{"compound": "Ir2Rh", "space_group": "I4/mmm", "method": "r2SCAN", "energy of formation [eV/atom]": -0.02}
{"compound": "BiGdO3", "space_group": "R-3", "method": "r2SCAN", "shear modulus [GPa]": 36, "Young's modulus [GPa]": 94}
{"compound": "ZrPt6Ga", "space_group": "P4/mmm", "method": "r2SCAN", "elastic constant (C11) [GPa]": 318, "elastic constant (C12) [GPa]": 193, "elastic constant (C13) [GPa]": 197, "elastic constant (C33) [GPa]": 319, "elastic constant (C44) [GPa]": 102, "elastic constant (C66) [GPa]": 103}
{"compound": "TiInB", "space_group": "P-3m1", "system": "(0001) surface", "method": "the study of adsorption in BEEF-vdW (on RPBE's structures)", "spread of the adsorption energy of CO over BEEF-vdW's ensemble [eV]": 0.04}
{"compound": "GeP2", "space_group": "Pbam", "method": "HSE06", "calculated least direct gap [eV]": 1.64, "calculated band gap with spin-orbit coupling [eV]": 1.65}
{"compound": "CaCu2EuSb2", "space_group": "P-3m1", "method": "r2SCAN", "colour CIELAB (L*)": 77, "colour CIELAB (a*)": -4, "colour CIELAB (b*)": 2, "colour CIELAB (C*)": 5}
{"compound": "La2O5PtSr", "space_group": "P4/mbm", "system": "V_O center, Wyckoff site 2b, x = 0, y = 0, z = 0.5", "method": "DD-RSH-CAM", "remark": "further charges may be stable; The perfect crystal gains by a distortion that a defect or a carrier set off in another calculation, so it is probably unstable at 0 K, and these numbers are for the undistorted form", "transition level above valence band (+2/0) [eV]": 2.23, "transition level below conduction band (+2/0) [eV]": 2.57}
{"compound": "Ag2F9PdRb3", "space_group": "P-3m1", "method": "r2SCAN", "states at the Fermi level [per eV per atom]": 0.15}